Simulation summary

- TiN(100) (Fm-3m) on a Si(100) (Fd-3m) substrate: r2SCAN+rVV10 with HSE06 band edges (remark: this method failed a lab check: a barrier's change between two metals on one substrate) E_c − E_F at the interface 0.65 eV, E_F − E_v at the interface 0.46 eV [experiment: TiN on Si: Schottky barrier for electrons = 0.55 eV ((100) face, n-type, I-V), Schottky barrier for holes = 0.69 eV (p-type, as-deposited reactively sputtered TiN film)]
- Tl3La3NpS8 in R-3m: r2SCAN+rVV10 absolute value of the spin moment μ_S at the Np site (SOC included) 2.78 μ_B
- CCl6Ga4O in R3m: SevenNet-0+D3(BJ) (machine-learned potential) softest optical mode frequency at q = 0 (negative if unstable) -64.49 cm⁻¹
- (110)-oriented AgB2O16S4 surface in P-1, O termination above half a plane of O, S (out of SO), O (out of SO), half a plane of O, O, B, S, O and O: r2SCAN magnetic moment within the atomic spheres of the uppermost Ag atoms 0.43 μ_B